Calculated properties

SG4 run on AgCu4Zn5 [P4/mmm], (110) surface, 6.0 Å film finished: work function = 4.45 eV
r2SCAN+rVV10 run on chalcopyrite MgGeSb₂, absolute temperature 300 K finished: a-axis phonon thermal conductivity κ_ph = 8.0 W/mK, b-direction phonon thermal conductivity k_ph = 8.0 W/mK, lattice part of the thermal conductivity along c = 8.1 W/mK